3R-MoSe$_2$, nitrogen-on-selenium substitution; r2SCAN+rVV10, against HSE06's band edges; energy of the defect's acceptor level (E$_{VBM}$ = 0): 0.26 eV; depth of the deepest CTL from the closest band edge: 0.26 eV
Ca2Ga2O5 in Ima2, Na on Ca's site; r2SCAN, against HSE06's band edges; energy of the defect's acceptor level (E$_{VBM}$ = 0): 0.80 eV; depth of the deepest CTL from the closest band edge: 0.80 eV
wurtzite ZnSe in P63mc, Ag on Zn's site; r2SCAN, against HSE06's band edges; energy of the defect's acceptor level (E$_{VBM}$ = 0): 0.69 eV; depth of the deepest CTL from the closest band edge: 0.69 eV
GeAs$_2$Se$_4$ in No. 166, silver-on-germanium substitution; a hydrogen-like model (on r2SCAN+rVV10's band mass) (remark: a hydrogen-like estimate); energy of the defect's acceptor level (E$_{VBM}$ = 0): 0.00 eV; depth of the deepest CTL from the closest band edge: 0.00 eV
ordered Mg$_{0.8}$Zn$_{0.2}$Se in No. 160, lithium-on-zinc substitution; r2SCAN+rVV10, against HSE06's band edges; energy of the defect's acceptor level (E$_{VBM}$ = 0): 0.89 eV; depth of the deepest CTL from the closest band edge: 0.89 eV
ordered Ba$_{0.5}$Sr$_{0.5}$O in No. 166, fluorine at an interstitial site; r2SCAN, against HSE06's band edges; energy of the defect's acceptor level (E$_{VBM}$ = 0): 1.22 eV; depth of the deepest CTL from the closest band edge: 1.22 eV
AgCd$_2$AlTe$_4$ in No. 121, iron-on-aluminum substitution; r2SCAN+rVV10, against HSE06's band edges; energy of the defect's acceptor level (E$_{VBM}$ = 0): 0.97 eV; depth of the deepest CTL from the closest band edge: 0.85 eV
TeSe$_3$O in No. 1, nitrogen-on-selenium substitution; r2SCAN+rVV10, against HSE06's band edges; energy of the defect's acceptor level (E$_{VBM}$ = 0): 0.69 eV; depth of the deepest CTL from the closest band edge: 0.69 eV
monoclinic Cu$_2$SiS$_3$, titanium-on-silicon substitution; r2SCAN, against HSE06's band edges; energy of the defect's acceptor level (E$_{VBM}$ = 0): 1.64 eV; depth of the deepest CTL from the closest band edge: 0.82 eV; defect PL peak position: 1.50 eV; classical capture barrier height in the configuration coordinate diagram: 3.93 eV
KCa$_4$P$_2$I$_3$ in No. 166, selenium-on-iodine substitution; r2SCAN, against HSE06's band edges; energy of the defect's acceptor level (E$_{VBM}$ = 0): 0.42 eV; depth of the deepest CTL from the closest band edge: 0.42 eV